PdAuCuSn (P-1)
functional: PET-MAD-S 1.6 (machine-learned potential)
unit cell volume: 65.43 Å³
number of formula units Z: 1

CdZn3SiO6 (R3m)
functional: PBEsol
volume of the conventional unit cell (hexagonal axes, Z = 3): 375.4 Å³

LaPtGe (I41md)
functional: PBEsol
cell volume: 268.9 Å³
number of atoms in the cell: 12
volume per atom: 22.41 Å³

Zn2In2O5 (P63/mmc)
functional: PBEsol
volume of the unit cell (18 atoms): 231.0 Å³

TiWCo9Cu (R3m)
functional: PBEsol
volume of the conventional unit cell (hexagonal axes): 398.4 Å³
number of atoms in the cell: 36
volume per atom: 11.07 Å³

Cd2TeSe (I-42d)
functional: r2SCAN
unit cell volume: 511.5 Å³
number of atoms in the cell: 16
volume per atom: 31.97 Å³

KFeO(SO4) (Cc)
functional: r2SCAN
unit cell volume: 457.9 Å³
number of formula units Z: 4
volume per atom: 14.31 Å³

cesium telluride (Cs2Te) (Fm-3m)
functional: r2SCAN
unit cell volume (Z = 4): 720.0 Å³